First-principles data

Ga₂CaAs₂ (space group R3̄m)
functional: r2SCAN+rVV10
magnetic moment per atom: 0.00 μ_B/atom

ZrTl₂S₃ (space group P2₁/m)
functional: r2SCAN+rVV10
calculated density: 6.53 g/cm3
formation energy ΔE_cp relative to the most competing phases: -19 meV/atom
E_coh per atom: 4.50 eV per atom

ReGaBeO₆ (space group P2₁2₁2)
functional: r2SCAN+rVV10
calculated density: 5.22 g/cm3
formation energy ΔE_cp relative to the most competing phases: 51 meV/atom
E_coh per atom: 5.60 eV per atom

cesium triborate (CsB₃O₅) (space group P2₁2₁2₁), gap: HSE06, wavelength: 589, thickness: 500
functional: r2SCAN
computed Kane energy parameter of the lowest vertical band-to-band transition: 0.00 eV

layered α-lithium metaaluminate
functional: PBEsol
remark: without LO-TO splitting
highest-frequency Γ mode without LO–TO splitting: 714 cm⁻¹

ordered NbAs₀.₅P₀.₅ (space group P6̄m2)
functional: PET-MAD-S 1.6 (machine-learned potential)
Voigt–Reuss–Hill shear modulus: 109.7 GPa
Hill-averaged Young's modulus: 268.7 GPa
C11: 249.5 GPa
C12: 92.29 GPa
C13: 114.4 GPa
C33: 352.3 GPa

orthorhombic VCaO₃
functional: r2SCAN+U+rVV10
enthalpy of formation: -2.96 eV per atom

Cu₃SbS₄ (space group I4̄3m)
functional: rSCAN
computed E_gap: 0.54 eV
experiment: Cu3SbS4 (famatinite, I-42m): band gap 0.74 eV (298 K)

hexagonal niobium disilicide
functional: r2SCAN+rVV10
spectral width of the hyperbolic region: 0.00 eV
chroma √(a*² + b*²): 3
L*: 77
red–green coordinate a*: -3
b*: -1
lowest plasma energy ħω_p over all polarisations: 3.10 eV

Cu2InScO4 (space group R-3m)
functional: PBEsol
mean atomic volume: 13.1 Å³/atom

AgMgP (space group F4̄3m)
functional: r2SCAN
enthalpy of formation: -0.41 eV per atom

OsV₅Li₂ (space group P4̄m2)
functional: r2SCAN
maximum local magnetic moment: 1.47 μB
magnetization: 0.00 T
absolute spin polarisation at the Fermi level: 0.0 %
energy of the lowest non-ferromagnetic order relative to the ferromagnetic state: -29 meV per magnetic atom

RhTeCl (space group P3̄m1)
functional: vdW-DF-cx
interlayer sliding barrier: 1.02 meV Å⁻²
barrier height for layer gliding (at the higher-barrier gap where there are two): 5.93 meV Å⁻²

SnPtHoLi (space group F4̄3m)
functional: PBE
remark: 4f moments left out
magnetic moment per atom: 0.00 μ_B/atom

HgCeF₆ (space group P2₁/m), non-spin-polarized
functional: r2SCAN
calculated density: 7.19 g/cm3
E_coh per atom: 4.31 eV per atom

thallium antimony sulfide (TlSbS₂) (space group R3)
functional: r2SCAN
magnetic moment per atom: 0.00 μ_B/atom

ZnBeS₂ (space group P3m1), uniaxial strain ε = -2% along [0001]
functional: PBEsol
hole eff. mass (directional harmonic avg.): 0.573 m_0
Voigt–Reuss–Hill shear modulus: 43.79 GPa
Hill-averaged Young's modulus: 113.1 GPa
C11: 143.5 GPa
C12: 60.75 GPa

rocksalt strontia (space group Fm3̄m)
functional: LDA
effective mass of electrons: 0.50 m_0
experiment: electron mass 0.77 m_e (polaron, Hall mobility)

GaZn₃CuS₅ (space group C222₁)
functional: r2SCAN
computed smallest direct gap: 1.78 eV

Al₃O₄F (space group P1̄)
functional: HSE06
computed E_gap: 8.26 eV

GaBP₂ (space group P4̄m2)
functional: AM05
mean atomic volume: 15.5 Å³/atom

IrLaBa₂O₆ (space group R3̄)
functional: PBEsol
mean atomic volume: 15.4 Å³/atom

TlSbO3 (space group P-31c)
functional: r2SCAN
enthalpy of formation: -1.40 eV per atom

B2AsP (space group Pna21)
functional: r2SCAN+rVV10
computed E_gap: 1.29 eV

Mn₂Cu₂OTe₂ (space group I4/mmm)
functional: r2SCAN
maximum local magnetic moment: 3.85 μB
magnetization: 0.00 T
energy of the lowest non-ferromagnetic order relative to the ferromagnetic state: -185.7 meV per magnetic atom

GeSb2S4 (space group I-4m2)
functional: PET-OMat-S (machine-learned potential)
mean atomic volume: 23.5 Å³/atom

Zn₂MgAc (space group Fm3̄m)
functional: r2SCAN
calculated density: 6.56 g/cm3
E_coh per atom: 2.28 eV per atom
DOS(E_F): 0.43 per eV per atom

B3 zinc(II) oxide
functional: PBE
hole eff. mass (directional harmonic avg.): 0.372 m_0
experiment: ZnO (wurtzite, P63mc): hole mass 0.59 m_e (single value)

Rb₆Po₂S (space group P6̄2m)
functional: r2SCAN+rVV10
enthalpy of formation: -1.11 eV per atom

TiZnCu₂S₄ (space group P4̄2m)
functional: r2SCAN+rVV10
magnetic moment per atom: 0.00 μ_B/atom

GaHgBSe₄ (space group I4̄), gap: G0W0, wavelength: 589, thickness: 500
functional: G₀W₀@r2SCAN
computed G₀W₀ quasiparticle gap to which the spectrum is aligned: 2.36 eV

ordered Li₂Se₀.₇₅S₀.₂₅ (space group Pm3̄m)
functional: PBEsol
calculated density: 2.658 g/cm3
mean nearest-neighbour distance: 2.513 Å
cell length a: 5.874 Å
mean bond length at the S site for 8-fold coordination: 2.498 Å
mean bond length at the Se site for 8-fold coordination: 2.559 Å